fluorite-type Ga₂Pt, (110) biaxial strain, ε = -1%
functional: DFT (PBEsol)
electron-phonon coupling constant λ: 0.665
mean free path le of conduction electrons at 300 K: 7.741 nm

L12 hafnium trialuminide
functional: DFT (PBEsol)
electron-phonon coupling constant λ: 0.355
mean free path le of conduction electrons at 300 K: 11.88 nm

cubic LiBa in Pm3̄m
functional: DFT (r2SCAN)
remark: doubtful
electron-phonon coupling constant λ: 0.517

cubic palladium in Fm3̄m, under 6 GPa
functional: DFT (PBEsol)
electron-phonon coupling constant λ: 0.326
mean free path le of conduction electrons at 300 K: 8.216 nm

cubic ordered Ta₀.₅Nb₀.₅Mo in Fm3̄m, at the lattice parameters of TaWMo₂
functional: DFT (PBEsol)
electron-phonon coupling constant λ: 0.259
mean free path le of conduction electrons at 300 K: 17.37 nm

γ-molybdenum monocarbide, uniaxial [112̄0] strain of +1.5%
functional: DFT (PBEsol)
electron-phonon coupling constant λ: 0.177
mean free path le of conduction electrons at 300 K: 22.53 nm
measured: unstrained MoC (phase not stated): electron–phonon coupling constant 0.67

fcc elemental silver, under 4.5 GPa
functional: DFT (PBEsol)
electron-phonon coupling constant λ: 0.109
mean free path le of conduction electrons at 300 K: 58.29 nm
measured: Ag (Fm-3m) at ambient pressure: electron–phonon coupling constant 0.11 (tunnelling)

NiSi2 in Fm-3m, at 20 GPa
functional: DFT (PBEsol)
remark: doubtful
electron-phonon coupling constant λ: 0.254